Simulation summary

Calculations on Ba2Zn5Ge3 [No. 99] with r²SCAN+rVV10 yield a density of 6.43 g/cc, a ΔE vs. competing phases of 21 meV per atom, a crystal binding energy relative to isolated atoms of 2.93 eV atom⁻¹ and a DOS(EF) of 0.31 per eV per atom.

Calculations on La3Y2Ga3O12 [No. 230] with r2SCAN yield a density of 5.85 g/cc, a ΔE vs. competing phases of -13 meV per atom and a crystal binding energy relative to isolated atoms of 6.34 eV atom⁻¹.

Calculations on MnSb2O6 [P321] with r²SCAN+U yield a density of 6.13 g/cc and a ΔE vs. competing phases of -39 meV per atom.

Calculations on Hf3RhO [No. 63] with r2SCAN yield a density of 13.39 g/cc, a ΔE vs. competing phases of 24 meV per atom, a crystal binding energy relative to isolated atoms of 6.99 eV atom⁻¹ and a DOS(EF) of 0.41 per eV per atom.

Calculations on BaAl2ZrO6 [No. 139] with r2SCAN yield a density of 5.94 g/cc, a ΔE vs. competing phases of 241 meV per atom and a crystal binding energy relative to isolated atoms of 6.41 eV atom⁻¹.

Calculations on WPt2S2Se4 [P3m1] with r²SCAN+rVV10 yield a density of 8.465 g/cc, an average nearest-neighbor distance ⟨dNN⟩ of 2.469 Å, a lattice parameter a of 3.559 Å, a lattice parameter c of 17.06 Å and an avg. NN distance at the W site (6 neighbors) of 2.523 Å.

With r²SCAN+rVV10, we obtain for Sn(OH)Br [No. 12] a density of 4.88 g/cc, a ΔE vs. competing phases of 6 meV per atom and a crystal binding energy relative to isolated atoms of 3.61 eV atom⁻¹.

Calculations on Hf2CrCo3 [No. 166] with r2SCAN yield a density of 11.4 g/cc.

Calculations on orthorhombic K3SbS4 with r2SCAN yield a density of 2.59 g/cc, a ΔE vs. competing phases of -42 meV per atom and a crystal binding energy relative to isolated atoms of 3.19 eV atom⁻¹.

With r²SCAN+rVV10, we obtain for glassy HfO2-TiO2 (molar ratio 56:44) (remark: a learned potential made the glass) a density of 7.11 g/cc.

Calculations on glassy Hf0.53Zr0.47O1.63N0.24 with r²SCAN+rVV10 (remark: a learned potential made the glass) yield a density of 7.732 g/cc, a Young's modulus of elasticity of 141.263 GPa, a ⟨CN_cation⟩ of 6.330, an average distance between bonded atoms of 2.125 Å and a formation energy relative to the pure elements of -3.401 eV atom⁻¹.

With PBEsol, we obtain for LiNbS3 [No. 38] a density of 2.875 g/cc, an average nearest-neighbor distance ⟨dNN⟩ of 2.293 Å, a lattice parameter a of 4.546 Å, a lattice constant b of 6.664 Å, a lattice parameter c of 7.473 Å and an avg. NN distance at the Li site (11 neighbors) of 3.374 Å.

Calculations on RhPdCuGe [No. 216] with r2SCAN (remark: elastically unstable) yield a density of 10.7 g/cc.

Calculations on Ba2Y3Te4F2 [No. 164] with r²SCAN+rVV10 yield a density of 5.79 g/cc, a ΔE vs. competing phases of 97 meV per atom, a crystal binding energy relative to isolated atoms of 5.01 eV atom⁻¹ and a DOS(EF) of 0.45 per eV per atom.

Calculations on Sc2Fe5C4 [No. 69] with r2SCAN yield a density of 6.16 g/cc.

Calculations on amorphous Fe82B13Nb5 with r2SCAN (remark: a learned potential made the glass; some cells are partly ordered) yield a density of 7.54 g/cc.

Calculations on CsCr(SO4)2 [C2/m] with r²SCAN+U yield a density of 3.46 g/cc and a ΔE vs. competing phases of -44 meV per atom.

Calculations on Ni4RhBe4Si [No. 83] with r2SCAN yield a density of 6.99 g/cc, a ΔE vs. competing phases of 27 meV per atom, a crystal binding energy relative to isolated atoms of 4.91 eV atom⁻¹ and a DOS(EF) of 0.36 per eV per atom.

With r2SCAN, we obtain for FeAl15Ge16O48 [No. 149] a density of 4.23 g/cc, a ΔE vs. competing phases of 27 meV per atom and a crystal binding energy relative to isolated atoms of 5.62 eV atom⁻¹.

Calculations on In2Al4As6H [P1] with r²SCAN+rVV10 yield a density of 4.51 g/cc, a crystal binding energy relative to isolated atoms of 3.49 eV atom⁻¹ and a DOS(EF) of 0.272 per eV per atom.

Calculations on Fe3ReO8 [C2] with r2SCAN yield a density of 6.16 g/cc, a ΔE vs. competing phases of 108 meV per atom and a crystal binding energy relative to isolated atoms of 5.27 eV atom⁻¹.

Calculations on B1 ZrN with r2SCAN yield a density of 7.25 g/cc, a ΔE vs. competing phases of 15 meV per atom and a DOS(EF) of 0.32 per eV per atom. In experiments on it, the density is 7.32 g/cm³ (cubic, 293 K).

Calculations on Fr3CsPt2H4 [No. 38] with r2SCAN yield a density of 7.237 g/cc, an average nearest-neighbor distance ⟨dNN⟩ of 2.274 Å, a lattice parameter a of 6.371 Å, a lattice constant b of 6.373 Å, a lattice parameter c of 13.52 Å and a mean nearest-neighbour (NN) distance of francium for a coordination number of 5 of 3.203 Å.

With r2SCAN, we obtain for CaIn6Sn5 [No. 71] a density of 6.82 g/cc.

With r2SCAN, we obtain for Fe4GaGe3 [No. 146] a density of 8.15 g/cc.

Calculations on glassy Ga12Ge18Se70 (at.%) with a learned potential yield a density of 4.179 g/cc, a number density of 32.81 atoms/nm³ and a MCN of 2.665.

With r²SCAN+rVV10, we obtain for glassy Al2O3–ZrO2 (43.9 mol% Al2O3, 56.1 mol% ZrO2) (remark: a learned potential made the glass) a density of 4.255 g/cc, a Young's modulus of elasticity of 144.168 GPa, a ⟨CN_cation⟩ of 5.347, an average distance between bonded atoms of 1.962 Å and a formation energy relative to the pure elements of -3.407 eV atom⁻¹.

Calculations on ZnSnF6 [No. 225] with r2SCAN yield a density of 3.94 g/cc and a crystal binding energy relative to isolated atoms of 3.92 eV atom⁻¹.

Calculations on LiLa3SiS7 [No. 173] with r²SCAN+rVV10 yield a density of 4.21 g/cc, a ΔE vs. competing phases of -36 meV per atom and a crystal binding energy relative to isolated atoms of 5.44 eV atom⁻¹. In the lab, it shows a density of 4.218 g/cm³ (hexagonal, calculated from lattice parameters).

Calculations on monoclinic Ni3Se4 with r2SCAN yield a density of 6.87 g/cc, a ΔE vs. competing phases of 40 meV per atom, a crystal binding energy relative to isolated atoms of 3.77 eV atom⁻¹ and a DOS(EF) of 0.42 per eV per atom. As measured, Ni3Se4 (C2/m) has a density of 6.96 g/cm³ (wilkmanite, X-ray density).

Calculations on Cs2RbBi2NbV2O12 [No. 15] with PBEsol yield a density of 5.44 g/cc and a ΔE vs. competing phases of 22 meV per atom.

With r2SCAN, we obtain for Nb6V [No. 148] a density of 8.317 g/cc, an average nearest-neighbor distance ⟨dNN⟩ of 2.779 Å, a lattice parameter a of 12.20 Å, a lattice parameter c of 2.829 Å and an avg. NN distance at the V site (8 neighbors) of 2.793 Å.